{"compound": "Al1 Co1 Ru1 Zr1", "space_group": "F-43m, #216", "method": "r²SCAN", "ΔE_hull [meV atom⁻¹]": 22, "cohesive energy of the solid [eV/atom]": 5.69, "ρ_calc [g/cc]": 7.95}